At the HSE03 level, palladium platinum carbide (Pd5PtC2) (C2) shows a volume of the unit cell (16 atoms) of 210.1 Å³ and a volume per atom of 13.13 Å³.

At the r2SCAN meta-GGA level, ordered Ta0.2Nb0.8P (C2/m) shows a volume of the unit cell of 326.7 Å³ and a number of atoms in the cell of 20.

According to EAM (force field), Zr2AuAl2 intermetallic (P4/mbm) has a volume of the unit cell (Z = 2) of 202.9 Å³.

According to DFT (PBE), Fe2CoSn3 (Cmmm) has a volume of the unit cell of 212.5 Å³ and a number of atoms in the cell of 12.

According to DFT (PBEsol), WMo2Ru2 intermetallic (Fmm2) has a volume of the unit cell of 298.3 Å³, a number of formula units Z of 4 and a volume per atom of 14.92 Å³.

At the r2SCAN meta-GGA level, Ti2Ni2Zn intermetallic (Immm) shows a volume of the unit cell of 136.8 Å³, a number of formula units Z of 2 and a volume per atom of 13.68 Å³.

At the PET-OMat-S (machine-learned potential) level, PSSc (P4/nmm) shows a volume of the unit cell (6 atoms) of 100.2 Å³.

At the r²SCANh level, copper magnesium oxide (Cu4MgO5) (C2/c) shows a volume of the unit cell of 390.8 Å³, a number of formula units Z of 4 and a volume per atom of 9.770 Å³.